First-principles data

r2SCAN+U+rVV10 shifted to the HSE06 gap predicts that Rb3NaTi2Cl9 (#8) has a long-wavelength refractive index of 2.04, an electronic part of the relative permittivity (εel) of 4.16, a RI at 589 nm of 1.68, a long-wavelength birefringence of 0.218, a birefringence value (Δn) at λ = 589 nm of 0.046 and a direct absorption edge (α = 1 μm⁻¹) of 0.91 eV. DFT-r2SCAN gives BaCa(SeO4)2 (R-3) an enthalpy of formation of -1.81 eV per atom.